Calculated properties

(110)-oriented ScAg₂Zn surface [No. 99], 9.4 Å film | r2SCAN+D3(BJ) | mean density of states in a window of roughly ±0.2 eV centred on EF: 0.616 states/eV per atom
Ca₂BiInO₆ [No. 14], at 300 K | r2SCAN | lattice contribution to the thermal conductivity parallel to a: 2.5 W/m·K | lattice contribution to the b-axis thermal conductivity: 2.8 W/m·K | κL,c: 2.9 W/m·K
Ba₂AuP [No. 160] | PBE0 | calculated Eg^dir: 1.992 eV
CsBaPO4 [P21/m] | r2SCAN | hole eff. mass (b direction): 4.9 m0 | m*h (4° off [101]): 20 m0
B₂AsP [No. 115] | r2SCAN (remark: signs depend on the cell's orientation) | linear electrooptic coefficient r13 (ionic term): -0.18 pm/V | linear electrooptic coefficient r51 (ionic term): -0.18 pm/V
SrCa2F7 [Cm] | r2SCAN | E_above_hull: 63 meV per atom | cohesive energy Ec: 4.97 eV atom⁻¹ | mass density: 3.74 g cm⁻³
CsLuW₂O₈ [No. 164] | r2SCAN | incompressibility: 26 GPa
interface between Au(111) and Ti-terminated tetragonal perovskite-structured PbTiO₃(100) | r2SCAN+rVV10 (remark: this method failed a lab check: a work of adhesion's change between two substrates) | W_sep: 0.810 J/m² | work of adhesion (capped at twice the metal surface energy): 0.809 J/m² | wetting angle: 110 °
Sc₈Ge₃BiTe₄ [No. 166] | r2SCAN | calculated Eg (with SOC): 0.00 eV
Si2S3 [P-31m] | LDA | mean density of states in a window of roughly ±0.2 eV centred on EF: 0.364 states/eV per atom
SrY₃V₄O₁₆ [No. 115] | r2SCAN | ratio of bulk to shear moduli (K/G): 3.20 | P-wave velocity VP: 6.48 km s⁻¹ | vt: 3.05 km s⁻¹ | vm: 3.43 km s⁻¹ | Debye temperature: 425 K | κ_min: 1.2 W/m·K
BaLaZn₂Si₂ [No. 164], +1% biaxial strain in the (0001) plane | SevenNet-l3i5 (machine-learned potential) (remark: without LO-TO splitting) | highest Γ-point phonon frequency: 233 cm⁻¹
mullite-type Bi₂Fe₂Al₂O₉ | r2SCAN+U | elastic constant C44: 63.9 GPa | elastic constant C55: 44.1 GPa | elastic constant C66: 73.2 GPa
Zr₄As₅ [No. 166] | r2SCAN | mass density: 5.93 g cm⁻³ | cohesive energy Ec: 5.18 eV atom⁻¹ | N(EF): 0.242 per eV per atom
C₁₄H₁₈BrNOS [No. 4] | r2SCAN+rVV10 | Vzz(O): -12.4 ×10²¹ V/m² | asymmetry parameter η of the O EFG tensor: 0.59 | magnitude of the O quadrupole coupling constant: 7.68 MHz | frequency of the uppermost O NQR line: 2.17 MHz | Vzz(N): -7.75 ×10²¹ V/m² | asymmetry parameter η of the N EFG tensor: 0.28
Pt(110)/Cu₂SnS₃(010) interface | r2SCAN+rVV10 with HSE06 band edges (remark: this method failed a lab check: a barrier's change between two metals on one substrate) | n-type Schottky barrier: -0.120 eV | p-type Schottky barrier: 0.722 eV
Sr₃Sn₂O₇ [No. 65] | r2SCAN | lowest optical phonon frequency at Γ (imaginary shown as negative): -28.83 cm⁻¹ | relative permittivity εr (electronic contribution, averaged over directions): 3.769 | directionally averaged long-wavelength refractive index: 1.941
Y₄TiP₅ [No. 87] | r2SCAN | enthalpy of formation: -1.67 eV atom⁻¹
Ti₃FeIr₂Ga₂Al [No. 38] | r2SCAN | Ga 4s electron count per atom (filled states): 1.2 | gallium 4s band centre (filled states only, Fermi level at zero): -7.03 eV | Ga 4p electron count per atom (filled states): 2.5 | gallium 4p band centre (filled states only, Fermi level at zero): -3.26 eV | Al 3p electron count per atom (filled states): 2.4 | aluminum 3p band centre (filled states only, Fermi level at zero): -3.24 eV
Y₂NiAlO₆ [No. 14] | r2SCAN+U | Al–O nearest-neighbor distance: 1.85 Å | Ni–O nearest-neighbor distance: 1.89 Å | Y–O nearest-neighbor distance: 2.25 Å
Ho(OH)₂Cl [No. 11] | HSE06 | electronic dielectric constant: 3.24 | n: 1.80 | optical anisotropy Δn: 0.062 | R (below Eg): 0.082 | electronic polarisability: 7.01 Å³ per formula unit
crystalline HfZr/amorphous Al₂O₃ interface, interfacial oxygen 4.5 nm⁻² | r2SCAN with HSE06 band edges (remark: a learned potential made the glass; doubtful) | p-type Schottky barrier: 4.819 eV
RhRuF₆ [No. 148] | r2SCAN | avg. on-site spring constant k of Rh: 517 N/m | avg. on-site spring constant k of Ru: 533 N/m | avg. on-site spring constant k of F: 159 N/m
Bi12SiO20 [I23], neutral Bi vacancy, Bi-rich | r2SCAN | formation energy before relaxation: 8.30 eV | ΔM_net: 1 Bohr magnetons